Pt$_2$Ca$_2$Si (Fdd2)
functional: r²SCAN
hull distance: 0.0 meV per atom
atomization energy per atom: 5.13 eV/atom
DOS(E$_F$): 0.35 per eV per atom
Sommerfeld parameter γ from the bare DOS at E$_F$: 4.05 mJ/(mol K²)
mass per unit volume: 7.91 g/cc
formation energy per atom including spin-orbit coupling: -1.065 eV/atom

ZrCs$_2$F$_6$ (P$\bar{3}$m1)
functional: r²SCAN
constant-volume heat capacity at 50 K: 85.5 J/(mol K)
constant-volume heat capacity at 100 K: 135.9 J/(mol K)
constant-volume heat capacity at 200 K: 180.0 J/(mol K)
constant-volume heat capacity at 298 K: 199.8 J/(mol K)
constant-volume heat capacity at 600 K: 216.9 J/(mol K)
constant-volume heat capacity at 1000 K: 221.4 J/(mol K)

RhPt7 (Fm-3m), on the lattice of RhLi7
functional: PBEsol+DMFT
electronic specific heat coefficient C$_{el}$/T: 42.312 mJ/(mol K²)

AlNiPt$_2$Co$_2$ (C2/m), (010)-oriented surface, 5.5 Å thick film
functional: PBEsol+DMFT
electronic specific heat coefficient C$_{el}$/T: 79.38 mJ/(mol K²)

Ni$_6$Pt (R$\bar{3}$)
functional: PBEsol+DMFT
electronic specific heat coefficient C$_{el}$/T: 118.65 mJ/(mol K²)

BiCuYb (P6$_3$mc)
functional: r²SCAN
S$_{vib}$(50 K): 28.2 J/(mol K)
S$_{vib}$(100 K): 66.6 J/(mol K)
S$_{vib}$(200 K): 114.0 J/(mol K)
S$_{vib}$(298 K): 143.1 J/(mol K)
S$_{vib}$(600 K): 195.0 J/(mol K)
S$_{vib}$(1000 K): 233.1 J/(mol K)

ordered Zr$_{2.5}$Ti$_{0.5}$O$_4$ (Cmmm)
functional: PBEsol+DMFT
electronic specific heat coefficient C$_{el}$/T: 5.222 mJ/(mol K²)

Ga$_4$IrSr (Cmcm)
functional: r²SCAN
hull distance: 83 meV per atom
atomization energy per atom: 3.87 eV/atom
DOS(E$_F$): 0.38 per eV per atom
Sommerfeld parameter γ from the bare DOS at E$_F$: 5.40 mJ/(mol K²)
mass per unit volume: 7.93 g/cc
formation energy per atom including spin-orbit coupling: -0.483 eV/atom